Calculated properties

Y₃Te₄ in R3̄m, #166 was studied in r2SCAN+rVV10, where its net magnetic moment equals 0.00 μB/formula unit.

Li2GeS3 in Cc was studied in r2SCAN+rVV10, where its net moment per formula unit equals 0.00 μB.

Co₂SrO₃ in Cmmm, #65 was studied in hybrid DFT (HSE06) (remark: another spin order may be lower), where its total magnetic moment per formula unit equals 2.00 μB.

Co₂Li₅F₁₂ in P312, #149 was studied in r2SCAN+U (remark: the magnetic order is undecided), where its net magnetic moment equals 0.00 μB/formula unit.

Ca3NbON3 in R3m was studied in r2SCAN+rVV10, where its net magnetic moment equals 0.00 μB per formula unit.

CaBaSi in Pnma, #62 was studied in DFT (r2SCAN), where its net magnetic moment equals 0.00 μB per formula unit.

Sb2TeSe2 in R-3m was studied in r2SCAN+rVV10, where its total spin moment per formula unit equals 0.00 μB.

Fe₄AsPO₁₁ in P1, #1 was studied in DFT (r2SCAN) (remark: not the ground state), where its total spin moment equals 20.00 μB/formula unit.

Pt₆PdRu in P4/mmm, #123 was studied in DFT (r2SCAN), where its magnetic moment equals 0.00 μB/formula unit.

Cd₂GeSiP₄ in I4̄, #82 was studied in r2SCAN+rVV10, where its magnetic moment per formula unit equals 0.00 μB.

ScY₂Si₂ in P4/mbm, #127 was studied in DFT (r2SCAN), where its magnetic moment equals 0.61 μB per formula unit.

Within DFT (LDA), V3Nb3Ge2Si in P-62m (remark: another spin order may be lower) is found to have a magnetic moment of 0.66 μB per formula unit.